When CInTi2Y in P4/mmm, No. 123 is calculated with PET-OMat-S (machine-learned potential), the volume of the unit cell (Z = 1) is 90.19 Å³ and the volume per atom is 18.04 Å³.
We ran SCAN on Al6TiW in Cmmm, No. 65 and found that its volume of the unit cell (Z = 2) is 240.3 Å³.
We ran DFT-LDA on AlGaNSb in P3m1, No. 156 and found that its volume of the unit cell (4 atoms) is 72.77 Å³ and its volume per atom is 18.19 Å³.
When brannerite-type MnV2O6 in C2/m is calculated with r2SCAN+U, the volume of the unit cell (18 atoms) is 203.0 Å³.
We ran GGA-PBE on Hf3Nb2N5 in R-3m and found that its volume of the unit cell (hexagonal axes) is 339.2 Å³ and its number of atoms in the cell is 30.
We ran r2SCAN+rVV10 on MoNbS5Zr in Pc, No. 7 and found that its volume of the unit cell (Z = 4) is 598.1 Å³ and its volume per atom is 18.69 Å³.
When BaO6SrZr2 in Fm-3m, No. 225 is calculated with rigid-ion Morse (force field), the volume of the unit cell is 583.4 Å³, the number of formula units Z is 4 and the volume per atom is 14.59 Å³.
We ran SevenNet-l3i5 (machine-learned potential) on Mg2PbSe4Zn in Pm, No. 6 and found that its volume of the unit cell is 231.7 Å³ and its number of atoms in the cell is 8.
When CoSc2 in I4/mcm, No. 140 is calculated with HSE, the volume of the unit cell (Z = 4) is 222.1 Å³.
When Al3GaSb4 in Cm, No. 8 is calculated with PET-OMAD-S (machine-learned potential), the volume of the unit cell (16 atoms) is 463.6 Å³.
We ran r2SCAN+D4 on rhombohedral Bi2Se3 in R-3m, No. 166 and found that its volume of the unit cell (hexagonal axes, Z = 3) is 438.0 Å³.
When Br3TlZn in Pm-3m, No. 221 is calculated with r2SCAN+rVV10, the volume of the unit cell (Z = 1) is 137.2 Å³.